| crystal | symmetry | method | result |
|---|---|---|---|
| InScS3 | No. 194 | LDA | unit-cell volume 221.0 Å³; number of formula units Z 2 |
| BaBi2S3O3 | No. 8 | SevenNet-0 (machine-learned potential) | cell volume 419.0 Å³; number of atoms in the cell 18; volume per atom 23.28 Å³ |